{"compound": "LiZn2AlO4", "space_group": "I-42m", "method": "hybrid DFT (HSE06)", "unit-cell volume (Z = 2) [Å³]": 176.7}
{"compound": "rhombohedral Ca2AsI", "space_group": "R-3m", "method": "DFT (r2SCAN)", "conventional cell volume (hexagonal axes, Z = 3) [Å³]": 372.2, "volume per atom [Å³]": 31.02}